DFT results

1. potassium metagallate [Pbca, #61]: r2SCAN energy gain upon hole self-trapping 0.79 eV, energy of the self-trapped hole level above the valence band maximum 1.97 eV, STH level depth on oxygen 1.97 eV
2. ordered ZnSe0.75S0.25 [R3m, #160]: r2SCAN+rVV10 (remark: no self-trapped carrier was found) energy gain upon hole self-trapping 0.00 eV